Calculated properties

GGA-PBEsol run on TiN on 1.8 nm HfO2 and 0.7 nm SiO2, cap plane with 1 Ga, oxygen plane with 3 vacant, contact plane with 4 vacant finished: separation work = 9.44 J m⁻²